| Formula | Symmetry | Method | Remark | Result |
|---|---|---|---|---|
| rhombohedral Zn2CdO3 | R3 | MACE-MPA-0 (machine-learned potential) | - | unit cell volume (hexagonal axes) 497.2 Å³; number of formula units Z 6 |
| orthorhombic Sn3Fe2V | Cmmm | r2SCAN | - | unit cell volume (12 atoms) 230.4 Å³; volume per atom 19.20 Å³ |
| orthorhombic ordered Ge0.25Si0.75C | Amm2 | PBEsol | - | unit cell volume 171.6 Å³; number of atoms in the cell 16 |
| tetragonal WInBa2O6 | I4/mmm | r2SCAN+U | - | unit cell volume 284.0 Å³; number of formula units Z 2 |
| LaTi2PdAu | I4mm | HSE06 | - | unit cell volume (Z = 2) 214.8 Å³ |
| trigonal silicon monotelluride (SiTe) | P-3m1 | r2SCAN+rVV10 | - | unit cell volume 109.3 Å³; number of formula units Z 2 |
| cubic lead zirconate | - | r2SCAN | - | unit cell volume 72.07 Å³; number of atoms in the cell 5; volume per atom 14.41 Å³ |
| SrLaAlO4 | Cmcm | r2SCAN | - | unit cell volume (28 atoms) 355.3 Å³; volume per atom 12.69 Å³ |
| orthorhombic Bi2SnBa2 | Cmc21 | r2SCAN | - | unit cell volume (20 atoms) 813.4 Å³ |
| alpha-SnO | P4/nmm | LDA | - | unit cell volume 67.29 Å³; number of formula units Z 2 |
| B2 RuAl | Pm-3m | r2SCAN0 | - | unit cell volume (Z = 1) 25.92 Å³; volume per atom 12.96 Å³ |
| triclinic Sn8RhGa15O40 | P1 | r2SCANh | - | unit cell volume (64 atoms) 764.2 Å³; volume per atom 11.94 Å³ |
| orthorhombic SnAu2Ag | Cmc21 | r2SCAN | - | unit cell volume (Z = 4) 320.6 Å³; volume per atom 20.04 Å³ |
| monoclinic YLa3P4 | P2/c | r2SCAN+rVV10 | - | unit cell volume (16 atoms) 423.0 Å³ |
| cubic SnV6Sb | Pm-3 | SevenNet-0 (machine-learned potential) | - | unit cell volume (8 atoms) 121.4 Å³ |
| monoclinic CrAsP3 | C2/c | PBE | - | unit cell volume (40 atoms) 636.8 Å³; volume per atom 15.92 Å³ |
| trigonal Ti2WO6 | P-31m | PBEsol | - | unit cell volume (Z = 1) 93.67 Å³ |
| trigonal calcium nitride chloride (Ca2NCl) | P-3m1 | PET-MAD-S 1.6+D3(BJ) (machine-learned potential) | - | unit cell volume 74.86 Å³; number of formula units Z 1 |
| tetragonal TiCa2GeN4 | I-4 | PBE | - | unit cell volume (16 atoms) 229.2 Å³; volume per atom 14.33 Å³ |
| hexagonal Hg3CuPd5 | P63/mcm | r2SCAN | - | unit cell volume 299.7 Å³; number of atoms in the cell 18 |
| monoclinic V3MgO8 | P21/c | r2SCAN+U | - | unit cell volume 595.7 Å³; number of formula units Z 4 |
| LiCuFBr | P3m1 | optB88-vdW | doubtful: it relaxed to a cell whose proportions differ from the given one's by over 8% | unit cell volume 72.22 Å³; number of formula units Z 1; volume per atom 18.06 Å³ |
| triclinic RuCa4N4 | P-1 | PBEsol | - | unit cell volume 266.4 Å³; number of formula units Z 2 |
| Ba3SrTa2O9 | P-3m1 | vdW-DF | - | unit cell volume (Z = 1) 245.3 Å³ |